Simulation summary

## tetragonal bismuth oxytelluride (101)/zircon-type zirconium silicate (100) interface
r2SCAN+rVV10 with HSE06 band edges results
VBM of Bi₂O₂Te relative to ZrSiO₄: 3.47 eV

## tetragonal AlInP₂(112) [zincblende (110)]/orthorhombic LaAsTe(001) interface
r2SCAN+rVV10 with HSE06 band edges results
VBM of AlInP₂ relative to LaAsTe: -0.98 eV
CBM of AlInP₂ relative to LaAsTe: 0.75 eV

## orthorhombic cesium peroxide (011)/tetragonal Ba₄Sb₂O(101) interface
r2SCAN+rVV10 with HSE06 band edges results
VBM of CsO relative to Ba₄Sb₂O: -1.41 eV
CBM of CsO relative to Ba₄Sb₂O: 0.86 eV

## cubic RuGe(100)/cubic lead telluride (100) interface
r2SCAN+rVV10 with HSE06 band edges results
VBM of RuGe relative to PbTe: 0.0472 eV
CBM of RuGe relative to PbTe: 0.212 eV

## tetragonal AlInP₂(112) [zincblende (110)]/tetragonal copper indium diselenide (110) interface, coincidence cell 2
r2SCAN+rVV10 with dielectric-dependent hybrid r2SCAN band edges results
remark: not checked against measurements
VBM of AlInP₂ relative to CuInSe₂: -0.51 eV
CBM of AlInP₂ relative to CuInSe₂: 1.09 eV

## rhombohedral NaHoS₂(101̄4)/c-BN(100) interface
r2SCAN+rVV10 with HSE06 band edges results
remark: 4f levels left out
VBM of NaHoS₂ relative to BN: -0.37 eV
CBM of NaHoS₂ relative to BN: -3.05 eV

## Pm-3m BaSnO3(100) on F-43m BN(100)
r2SCAN+rVV10 with HSE06 band edges results
VBM of BaSnO₃ relative to BN: -0.385 eV
CBM of BaSnO₃ relative to BN: -3.59 eV

## cubic indium arsenide (110)/cubic HfPdSn(110) interface
r2SCAN+rVV10 with HSE06 band edges results
VBM of InAs relative to HfPdSn: -0.54 eV
CBM of InAs relative to HfPdSn: -0.83 eV

## cubic thulium oxide (110)/cubic silicon(110) interface
r2SCAN+rVV10 with HSE06 band edges results
remark: 4f levels left out
VBM of Tm₂O₃ relative to Si: -3.84 eV
CBM of Tm₂O₃ relative to Si: 0.690 eV

## R-3m SrZrN2(10-14) on Amm2 KNbO3(010)
r2SCAN+rVV10 with HSE06 band edges results
VBM of SrZrN₂ relative to KNbO₃: 3.20 eV
CBM of SrZrN₂ relative to KNbO₃: 1.06 eV

## P-3m1 PtS2(0001) on R-3m RbErO2(0001)
r2SCAN+rVV10 with HSE06 band edges results
remark: 4f levels left out
VBM of PtS₂ relative to RbErO₂: -0.175 eV
CBM of PtS₂ relative to RbErO₂: -4.07 eV

## Fm-3m SrS(100) on F-43m SiGe(110)
r2SCAN+rVV10 with HSE06 band edges results
VBM of SrS relative to SiGe: -2.40 eV
CBM of SrS relative to SiGe: 0.00321 eV